{"formula": "Sc3PtN", "sg": "Cmcm, no. 63", "xc": "DFT (r2SCAN)", "root mean square (RMS) electron velocity on the Fermi surface [×10⁵ m/s]": 2.88, "largest intraband plasma frequency [eV]": 3.43}